Compound	Symmetry	System	Functional	Remark	Result
Ca2TaPt4Ga3	P-4m2	-	r2SCAN meta-GGA	-	maximum ρλ over the transport axes 107 ×10⁻¹⁶ Ω m²
scandium(III) telluride	P3̄1c	holes	r²SCAN + SOC	The undoped crystal's own electrons and holes change the coefficient by 10 μV/K or more up to 10¹⁸ per cm³ at 300 K, up to 10¹⁹ at 600 K and up to 10²⁰ at 900 K, and the second set's often at heavier doping and lower temperature too. Those values hang on the gap, and on giving electrons and holes the same relaxation time. r2SCAN usually makes a gap too narrow. HSE06 gives these bands a gap of 0.54 eV	S (300 K, doping 1e+18 cm⁻³) 277 μV K⁻¹; S (300 K, doping 1e+19 cm⁻³) 159 μV K⁻¹; S (300 K, doping 1e+20 cm⁻³) 52 μV K⁻¹
Ca2Zn2Si3	Cmcm	-	r2SCAN meta-GGA	-	mean ε2 over 800–2500 nm (interband only, no Drude term) 20
Cu₃Ni₃Cd₂	Pmmm	-	MACE-MPA-0 (machine-learned potential)	-	formation energy per atom 0.09 eV atom⁻¹
tetragonal PbTiO₃(100) with a GaAs(100) overlayer	-	-	r²SCAN+rVV10	-	separation work 1.21 J m-2; shortest film–substrate distance 1.88 Å; interfacial dipole energy 0.579 eV
YScGa	P4/nmm	neutral Ga-on-Y antisite, 24-atom cell	GAM	-	density of states N(E) averaged over approximately E_F ± 0.4 eV 1.191 states/eV per atom
amorphous 36.1B₂O₃·63.9MgO	-	-	r²SCAN+rVV10	a learned potential made the glass	vibrational specific heat (harmonic, T = 500 K) 1.18 J/(g K); vibrational specific heat (harmonic, T = 600 K) 1.25 J/(g K)
DySe	Fm-3m	-	r2SCAN meta-GGA	-	absorption cross section per unit volume of a small sphere in water from 400 to 700 nm 57 μm²/μm³; absorption cross section per unit volume of a small sphere in water from 700 to 1350 nm 3.4 μm²/μm³
Mn₂Pd₃Au₃	Pmmm	-	r2SCAN meta-GGA	-	bulk elastic modulus 156 GPa
Rb₂NaPdF₆	I4/mmm	-	r2SCAN meta-GGA	-	largest spin magnetic moment in an atom-centered sphere 0.61 Bohr magnetons
åkermanite-type Sr₂CuSi₂O₇	-	-	HSE06 hybrid DFT	-	calculated highest occupied to lowest unoccupied eigenvalue gap 3.712 eV; largest single-site spin moment (m_max) 0.786 Bohr magnetons
Cu₃Ga	Pm3̄m	-	r2SCAN meta-GGA	-	Cu-3d N(E_F) per eV per Cu atom 0.096; Ga-4s N(E_F) per eV per Ga atom 0.066; Ga-4p N(E_F) per eV per Ga atom 0.47
Mn₂CoSn	Imm2	at 300 kelvin	r2SCAN meta-GGA	-	50% thermal conductivity accumulation frequency 74 cm-1; 90% thermal conductivity accumulation frequency 154 cm-1
C₁₄H₂₄CoN₂O₁₅As₄	C2/c	-	r²SCAN+rVV10	doubtful	calculated band gap 1.79 eV
La₃VO₆	Cmc2₁	-	r²SCAN+U	-	density 5.85 g/cm^3; ΔE vs. competing phases 64 meV per atom
SrB₂S₄	P2₁/c	-	r2SCAN meta-GGA	-	hull distance 0.0 meV per atom; cohesive energy E_c 4.81 eV atom⁻¹; density 2.97 g/cm^3